Computed values

DFT-r2SCAN run on Ti8CO3 (C2/m) finished: density of electronic states at εF = 0.50 per eV per atom
DFT-PBEsol run on Ti4N2PSb (P-6m2, No. 187), neutral Ti-on-Sb antisite defect, 32-atom cell, chemical potentials of the pure elements finished: defect formation energy = 0.41 eV
r2SCANh run on Sr2GaSbO6 (I4/m) finished: static dielectric constant = 17.0 [lab value: Sr2GaSbO6 (tetragonal): static permittivity = 12.7 (at 1 MHz)]
DFT-PBEsol run on Mg3ZnO2S2 (Pmm2, No. 25) finished: average electronic part of the relative permittivity = 5.464, directionally averaged long-wavelength refractive index = 2.337
Boltzmann equation in the hybrid HSE06 run on chalcopyrite copper aluminum disulfide (I-42d, No. 122), temperature: 300 finished: direction-averaged lattice thermal conductivity κ_lat at 300 K from the HSE06 phonon BTE = 6.07 W m-1 K-1, lowest directional lattice thermal conductivity at 300 K from the Boltzmann transport equation with HSE06 = 6.02 W m-1 K-1, anisotropy factor κ_lat(max)/κ_lat(min) at T = 300 K from the BTE with the HSE06 hybrid functional = 1.02, HSE06 mean relative line width of the phonon modes at 300 K from the Peierls-Boltzmann equation = 2.58 %, relative coherence contribution to the lattice thermal conductivity at 300 K (BTE, HSE06) = 2.22 %
DFT-r2SCAN run on CuAg8Zn2 (C2/m, No. 12) finished: ε2^inter(0.5 eV) = 49, ε2^inter(0.75 eV) = 20, ε2^inter(1 eV) = 7.6, ε2^inter(1.25 eV) = 3.9, ε2^inter(1.5 eV) = 2.6, ε2^inter(2 eV) = 1.5
DFT-r2SCAN run on ScV4Ru5 (P4/mmm) finished: product of resistivity and electron mean free path along the least favourable axis = 56.5 ×10⁻¹⁶ Ω m²
Boltzmann equation in r2SCAN run on stannite Cu2HgGeTe4 (I-42m, No. 121) (remark: without scattering by electrons) finished: max-to-min anisotropy ratio of the phonon thermal conductivity at 300 K from r²SCAN BTE calculations = 1.27, κ_lat along the lowest-conductivity axis (T = 300 K, BTE, r²SCAN) = 2.22 W m-1 K-1, orientation-averaged phonon thermal conductivity at 300 K from r²SCAN Boltzmann transport calculations = 2.62 W m-1 K-1, r2SCAN orientationally averaged lattice thermal conductivity κ_lat for 20 nm grains at 300 K = 0.877 W m-1 K-1
r2SCAN+rVV10 with HSE06 band edges run on antimony trisulfide (Sb2S3) (C2/m, No. 12), F atom occupying a S lattice site, Wyckoff 4i, at 0.43 0 0.15 in direct coordinates (remark: further charges may be stable) finished: emission linewidth at 300 K for hole capture by the -1 charge state = 0.46 eV
r2SCAN+rVV10 run on CdBiSb (P3m1, No. 156) finished: ε2^inter(3 eV) = 7.5, ε2^inter(5 eV) = 2.1
rigid-ion Morse (force field) run on Mg4Zr3TiO12 (P-1) finished: volume = 11.2 Å³ per atom
DFT-r2SCAN run on Dy5Au2Bi (I4/mcm, No. 140) finished: NN Dy–Au separation = 2.99 Å, NN Dy–Bi separation = 3.26 Å
r2SCAN + SOC run on C14H28N2O8 (P-1, No. 2) finished: valence-band spin splitting = 0.00 meV, valence-band spin-splitting constant = 0.00 eV Å, conduction-band spin splitting = 0.00 meV, conduction-band spin-splitting constant α = 0.00 eV Å
DFT-HSE06 run on barium magnesium tantalate (Ba3MgTa2O9) (P-3m1, No. 164), (01-12) slab, terminated by a half layer of O, with BaTaO beneath, from the bulk band edges finished: CBM depth below vacuum = 1.59 eV
HSE06 + SOC run on AlN/AlxGa1−xN (x = 0.125) heterojunction, (0001) orientation, at the in-plane lattice constant of GaN finished: conduction band offset of the second layer with respect to the first layer = -1.216 eV, calculated bandgap of the first layer = 5.080 eV, calculated bandgap of the second layer = 3.466 eV
GW (G0W0@HSE06) run on YSc4AlN6 (P3m1, No. 156) finished: calculated Eg (direct) = 2.311 eV